[r2SCAN+rVV10] tetragonal Mg(BC₄N₄)₂·2H₂O in I-42d: energy above hull (E_hull) = 460 meV per atom, cohesive energy = 5.40 eV atom⁻¹, density = 1.41 g cm⁻³
[r2SCAN] trigonal IrYLaO₆ in P-31c: energy above hull (E_hull) = 64 meV per atom, cohesive energy = 6.01 eV atom⁻¹, density = 6.46 g cm⁻³, formation energy per atom including spin-orbit coupling = -2.437 eV atom⁻¹
[r2SCAN+U] Sr3CoTaO7 in Aea2: energy above hull (E_hull) = 26 meV per atom, density = 6.30 g cm⁻³, formation energy per atom including spin-orbit coupling = -2.889 eV atom⁻¹
[r2SCAN+rVV10] rhombohedral TlBS₂ in R-3c: energy above hull (E_hull) = 25 meV per atom, cohesive energy = 4.23 eV atom⁻¹, density = 4.84 g cm⁻³, formation energy per atom including spin-orbit coupling = -0.493 eV atom⁻¹
[r2SCAN] trigonal YGdO₂S in P3m1: energy above hull (E_hull) = 2 meV per atom, cohesive energy = 6.82 eV atom⁻¹, density = 6.13 g cm⁻³
[r2SCAN] cubic silver niobium oxide in Pm-3m: energy above hull (E_hull) = 45 meV per atom, cohesive energy = 5.62 eV atom⁻¹, density = 6.65 g cm⁻³; vs lab value: AgNbO3 (phase not stated): density 6.8 g/cm³ (theoretical (X-ray) density)
[r2SCAN] monoclinic VPaPb₂O₆ in P2₁/c: energy above hull (E_hull) = 111 meV per atom, cohesive energy = 5.83 eV atom⁻¹, density = 9.22 g cm⁻³, formation energy per atom including spin-orbit coupling = -2.406 eV atom⁻¹
[r2SCAN+rVV10] monoclinic C₁₂H₂₀N₂O in P2₁: energy above hull (E_hull) = 117 meV per atom, cohesive energy = 4.50 eV atom⁻¹, density = 1.24 g cm⁻³